Q: What does GAM give for hexagonal AlGaY in P-6m2, hexagonal (remark: doubtful: it relaxed to a cell whose proportions differ from the given one's by over 8%)?
A: The unit cell volume (3 atoms) is 59.46 Å³ and the volume per atom is 19.82 Å³.

Task: estimate the PET-MAD-S 1.6 (machine-learned potential) result for trigonal Bi2PbSi in P3m1, trigonal.
Answer: unit cell volume 152.8 Å³ and number of formula units Z 1

Q: What does r2SCAN+rVV10 give for KSr2As in R-3m?
A: The unit cell volume (hexagonal axes) is 613.6 Å³ and the number of atoms in the cell is 12.

Task: estimate the r2SCAN result for K2SrGeCl6 in R3.
Answer: unit cell volume (hexagonal axes) 919.7 Å³, number of atoms in the cell 30 and volume per atom 30.66 Å³

Q: What does r2SCAN+rVV10 give for tetragonal Pd8Re in I4/mmm, tetragonal?
A: The unit cell volume (18 atoms) is 262.8 Å³.

Task: estimate the SevenNet-l3i5+D3(BJ) (machine-learned potential) result for Cd2Sn2As2BiSb in C2.
Answer: unit cell volume (Z = 2) 504.6 Å³

Q: What does PET-OMat-S (machine-learned potential) give for NaHgCl2 in P4/mmm?
A: The unit cell volume (4 atoms) is 103.9 Å³.

Task: estimate the PBE result for cuprostibite (dicopper antimonide).
Answer: unit cell volume 99.98 Å³ and number of formula units Z 2